Computed values

Q: What does DFT-r2SCAN give for intermetallic Sc3Au2Al4 [C2/m, No. 12]?
A: The stiffness matrix element C44 is 64.1 GPa, the stiffness matrix element C55 is 44.4 GPa, the stiffness matrix element C66 is 63.0 GPa, the stiffness matrix element C15 is -32.2 GPa, the stiffness matrix element C25 is -4.6 GPa and the stiffness matrix element C35 is -31.1 GPa.

Task: estimate the DFT-r2SCAN result for intermetallic BaPdAl3 [Cmcm, No. 63].
Answer: stiffness matrix element C44 45.1 GPa, stiffness matrix element C55 49.7 GPa and stiffness matrix element C66 39.6 GPa

Task: estimate the DFT-r2SCAN result for barium strontium molybdenum oxide (Ba2SrMoO6) [C2/m, No. 12].
Answer: stiffness matrix element C46 -7.2 GPa

Q: What does DFT-r2SCAN give for intermetallic CaLa6Mg [C2/m, No. 12]?
A: The stiffness matrix element C46 is -1.2 GPa.

Task: estimate the DFT-r2SCAN result for molybdenum manganese boride (Mo2MnB2) [P4/mbm, No. 127].
Answer: stiffness matrix element C11 478 GPa, stiffness matrix element C12 160 GPa, stiffness matrix element C13 177 GPa, stiffness matrix element C33 504 GPa, stiffness matrix element C44 232 GPa and stiffness matrix element C66 191 GPa

Q: What does DFT-r2SCAN give for La3Mg7Cu4 [C2/m]?
A: The stiffness matrix element C46 is 2.5 GPa.

Q: What does DFT-r2SCAN give for intermetallic TaPt7 [C2/m, No. 12]?
A: The stiffness matrix element C46 is 0.7 GPa.

Task: estimate the r2SCAN+rVV10 result for La6Ge2SbSe3 [C2/m, No. 12].
Answer: stiffness matrix element C46 -8.9 GPa

Q: What does DFT-r2SCAN give for niobium vanadium arsenide (NbVAs) [Pnma, No. 62]?
A: The stiffness matrix element C44 is 116 GPa, the stiffness matrix element C55 is 82.6 GPa and the stiffness matrix element C66 is 132 GPa.

Task: estimate the r2SCAN+rVV10 result for La6AsSe3S2 [C2/m, No. 12].
Answer: stiffness matrix element C11 178 GPa, stiffness matrix element C12 25.3 GPa, stiffness matrix element C13 30.9 GPa, stiffness matrix element C22 131 GPa, stiffness matrix element C23 79.4 GPa and stiffness matrix element C33 123 GPa

Q: What does r2SCAN+rVV10 give for intermetallic LaMgBi2 [P4/nmm, No. 129]?
A: The stiffness matrix element C11 is 85.8 GPa, the stiffness matrix element C12 is 38.2 GPa, the stiffness matrix element C13 is 33.3 GPa, the stiffness matrix element C33 is 74.1 GPa, the stiffness matrix element C44 is 26.1 GPa and the stiffness matrix element C66 is 38.7 GPa.

Task: estimate the DFT-r2SCAN result for intermetallic Ba2Pt3AuGa4 [P-4m2, No. 115].
Answer: stiffness matrix element C11 120 GPa, stiffness matrix element C12 65.2 GPa, stiffness matrix element C13 78.3 GPa, stiffness matrix element C33 110 GPa, stiffness matrix element C44 27.6 GPa and stiffness matrix element C66 4.8 GPa

Task: estimate the r2SCAN+rVV10 result for CrSbTe4 [C2/m, No. 12].
Answer: stiffness matrix element C46 -7.3 GPa

Task: estimate the r2SCAN+rVV10 result for indium tin fluoride (InSnF3) [P2_1/m, No. 11] (remark: elastically unstable).
Answer: stiffness matrix element C44 5.9 GPa, stiffness matrix element C55 7.9 GPa, stiffness matrix element C66 13.7 GPa, stiffness matrix element C15 -2.0 GPa, stiffness matrix element C25 -2.3 GPa and stiffness matrix element C35 5.0 GPa

Q: What does DFT-r2SCAN give for AgAsS2 [C2/c, No. 15]?
A: The stiffness matrix element C44 is 7.5 GPa, the stiffness matrix element C55 is 12.9 GPa, the stiffness matrix element C66 is 19.0 GPa, the stiffness matrix element C15 is -11.6 GPa, the stiffness matrix element C25 is -3.7 GPa and the stiffness matrix element C35 is -1.6 GPa.

Q: What does r2SCAN+U give for copper manganese oxide (CuMn4O8) [C2/m, No. 12]?
A: The stiffness matrix element C44 is 95.6 GPa, the stiffness matrix element C55 is 19.1 GPa, the stiffness matrix element C66 is 30.0 GPa, the stiffness matrix element C15 is -23.9 GPa, the stiffness matrix element C25 is -7.3 GPa and the stiffness matrix element C35 is 10.9 GPa.

Task: estimate the r2SCAN+rVV10 result for C13H17N3O [Cc, No. 9].
Answer: stiffness matrix element C11 30.3 GPa, stiffness matrix element C12 5.0 GPa, stiffness matrix element C13 6.3 GPa, stiffness matrix element C22 15.1 GPa, stiffness matrix element C23 12.4 GPa and stiffness matrix element C33 19.9 GPa

Task: estimate the DFT-r2SCAN result for intermetallic IrIn2Sn [Cmcm, No. 63].
Answer: stiffness matrix element C44 41.4 GPa, stiffness matrix element C55 56.3 GPa and stiffness matrix element C66 31.2 GPa

Task: estimate the DFT-r2SCAN result for barium platinum rhodium oxide (Ba2Pt3RhO12) [R-3m, No. 166].
Answer: stiffness matrix element C11 206 GPa, stiffness matrix element C12 91.0 GPa, stiffness matrix element C13 90.9 GPa, stiffness matrix element C33 220 GPa, stiffness matrix element C44 60.0 GPa and stiffness matrix element C14 -6.2 GPa

Q: What does DFT-r2SCAN give for CdCu2GeTeS3 [Cm, No. 8]?
A: The stiffness matrix element C46 is -1.0 GPa.

Task: estimate the DFT-r2SCAN result for strontium calcium iridium oxide (SrCa2IrO5) [Immm, No. 71].
Answer: stiffness matrix element C44 77.9 GPa, stiffness matrix element C55 63.7 GPa and stiffness matrix element C66 18.9 GPa

Q: What does DFT-r2SCAN give for iron silicide (Fe3Si4) [C2/m, No. 12]?
A: The stiffness matrix element C44 is 106 GPa, the stiffness matrix element C55 is 95.5 GPa, the stiffness matrix element C66 is 76.2 GPa, the stiffness matrix element C15 is -25.0 GPa, the stiffness matrix element C25 is -2.3 GPa and the stiffness matrix element C35 is -12.8 GPa.

Task: estimate the r2SCAN+U result for Fe(SeO4)F [C2/c].
Answer: stiffness matrix element C11 182 GPa, stiffness matrix element C12 33.4 GPa, stiffness matrix element C13 65.8 GPa, stiffness matrix element C22 52.4 GPa, stiffness matrix element C23 26.7 GPa and stiffness matrix element C33 147 GPa

Q: What does r2SCAN+U give for yttrium molybdenum oxide (Y5Mo2O12) [C2/m, No. 12]?
A: The stiffness matrix element C11 is 304 GPa, the stiffness matrix element C12 is 102 GPa, the stiffness matrix element C13 is 126 GPa, the stiffness matrix element C22 is 311 GPa, the stiffness matrix element C23 is 88.9 GPa and the stiffness matrix element C33 is 291 GPa.

Q: What does r2SCAN+rVV10 give for In(IO3)2(OH)·H2O [P-1]?
A: The stiffness matrix element C24 is -9.6 GPa, the stiffness matrix element C25 is 0.1 GPa, the stiffness matrix element C26 is 18.9 GPa, the stiffness matrix element C34 is -9.5 GPa, the stiffness matrix element C35 is 3.8 GPa and the stiffness matrix element C36 is 4.6 GPa.

Q: What does DFT-r2SCAN give for intermetallic Sc3ZnGa2 [P-3m1, No. 164]?
A: The stiffness matrix element C11 is 174 GPa, the stiffness matrix element C12 is 50.7 GPa, the stiffness matrix element C13 is 30.0 GPa, the stiffness matrix element C33 is 194 GPa, the stiffness matrix element C44 is 40.1 GPa and the stiffness matrix element C14 is -29.1 GPa.

Task: estimate the DFT-r2SCAN result for intermetallic TiRuRhGa [F-43m, No. 216].
Answer: stiffness matrix element C11 391 GPa, stiffness matrix element C12 150 GPa and stiffness matrix element C44 123 GPa

Task: estimate the r2SCAN+U result for barium silver nickel fluoride (BaAg2NiF6) [P2_1/c, No. 14].
Answer: stiffness matrix element C46 7.0 GPa

Task: estimate the DFT-r2SCAN result for lanthanum copper germanide (La3Cu4Ge4) [Immm, No. 71].
Answer: stiffness matrix element C11 153 GPa, stiffness matrix element C12 40.9 GPa, stiffness matrix element C13 59.3 GPa, stiffness matrix element C22 184 GPa, stiffness matrix element C23 64.5 GPa and stiffness matrix element C33 156 GPa

Task: estimate the r2SCAN+U result for CoPbHBP2O9 [P-1, No. 2].
Answer: stiffness matrix element C45 -4.6 GPa, stiffness matrix element C46 -7.1 GPa and stiffness matrix element C56 -5.4 GPa

Q: What does DFT-r2SCAN give for monoclinic CrSrO4?
A: The stiffness matrix element C11 is 132 GPa, the stiffness matrix element C12 is 29.5 GPa, the stiffness matrix element C13 is 33.0 GPa, the stiffness matrix element C22 is 125 GPa, the stiffness matrix element C23 is 36.6 GPa and the stiffness matrix element C33 is 103 GPa.

Task: estimate the DFT-r2SCAN result for lithium calcium germanide (LiCaGe2) [Pnma, No. 62].
Answer: stiffness matrix element C44 31.0 GPa, stiffness matrix element C55 33.3 GPa and stiffness matrix element C66 41.1 GPa